Simulation summary

Crystal, Space group, Functional, Remark, Result
Heusler GaNi2Zr, Fm-3m, SCAN, -, volume of the conventional unit cell (16 atoms) 220.1 Å³
GaYLa2, P4/mmm, r²SCAN, -, unit cell volume (4 atoms) 115.2 Å³; volume per atom 28.80 Å³
Be6Co6Hf, Immm, r²SCAN, -, volume of the conventional unit cell 275.3 Å³; number of formula units Z 2
Pb2SSe, R-3m, PET-OMAD-S (machine-learned potential), -, "unit cell volume (hexagonal axes, 12 atoms) 324.7 Å³; volume per atom 27.06 Å³"
SrPd2Ga, R-3m, r²SCAN, -, "volume of the unit cell (hexagonal axes, Z = 3) 263.9 Å³; volume per atom 21.99 Å³"
Be2Ge2PSbAs2, C2, PBEsol, doubtful: it relaxed to a cell whose proportions differ from the given one's by over 8%, volume of the unit cell 323.4 Å³; number of formula units Z 2
YCaSe2, P4/mmm, PBEsol, -, unit cell volume (4 atoms) 95.29 Å³
AlF3, Pmmn, r²SCAN, -, unit cell volume (Z = 16) 860.2 Å³; volume per atom 13.44 Å³
Ga2Cu2SO3, Cm, PBEsol, -, volume of the conventional unit cell (Z = 2) 192.3 Å³
CuTa2P, P2_1/m, r²SCAN, -, unit cell volume (8 atoms) 115.8 Å³; volume per atom 14.48 Å³
Ga3Co8Fe4Ge, R-3m, r²SCAN, -, "unit-cell volume (hexagonal axes, 48 atoms) 548.6 Å³; volume per atom 11.43 Å³"
Ta2Sn2O7, Cmc2_1, HSE06, -, volume of the conventional unit cell (44 atoms) 613.8 Å³; volume per atom 13.95 Å³
InLuCl6, C2/c, MACE-MPA-0+D3(BJ) (machine-learned potential), -, unit cell volume 887.3 Å³; number of atoms in the cell 32; volume per atom 27.73 Å³
KO4I, F-43m, MACE-MPA-0 (machine-learned potential), -, unit cell volume 575.2 Å³; number of atoms in the cell 24
Ti2CaO5, C2, MACE-MPA-0 (machine-learned potential), -, unit cell volume 588.1 Å³; number of formula units Z 6
Mn9BaGe4, I4/mcm, PBE, -, unit-cell volume 798.6 Å³; number of atoms in the cell 56
Ga2BP3, I-4m2, PET-OMat-S (machine-learned potential), -, unit cell volume (Z = 2) 209.8 Å³
MgCd3Se3Te, Pmm2, MACE-MPA-0 (machine-learned potential), -, conventional cell volume 195.2 Å³; number of formula units Z 1; volume per atom 24.41 Å³
NbYZn2O6, Cc, MACE-MPA-0 (machine-learned potential), -, cell volume 541.3 Å³; number of atoms in the cell 40
Ag2NaF4, I4_1/amd, r²SCAN, -, unit cell volume (Z = 4) 406.3 Å³
KBH3, R-3m, r²SCAN, -, volume of the conventional unit cell (hexagonal axes) 372.0 Å³; number of atoms in the cell 30; volume per atom 12.40 Å³
ScSbO4, I4_1/a, HISS, -, cell volume 263.1 Å³; number of formula units Z 4
GaIn2AsP2, I-4m2, PET-OMAD-S (machine-learned potential), -, cell volume V (Z = 2) 293.1 Å³
CaBi6V4O20, P-1, r2SCAN+U, -, volume of the conventional unit cell (31 atoms) 454.8 Å³